Computed values

Q: What does MACE-MPA-0 (machine-learned potential) give for La4OSn2 (I4/mmm, tetragonal)?
A: The unit cell volume (Z = 2) is 416.1 Å³ and the volume per atom is 29.72 Å³.

Q: What does DFT (r2SCAN) give for sodium bismuth disulfide (NaBiS2) (R-3m, rhombohedral)?
A: The unit cell volume (hexagonal axes, 12 atoms) is 286.8 Å³.

Task: estimate the DFT (r2SCAN) result for Cu2Sb2Sr (P-3m1, trigonal).
Answer: unit cell volume (5 atoms) 123.3 Å³ and volume per atom 24.67 Å³

Task: estimate the r2SCAN, at 300 K with vibrations result for orthorhombic calcium zirconium trioxide (Pnma, orthorhombic).
Answer: unit cell volume (20 atoms) 260.8 Å³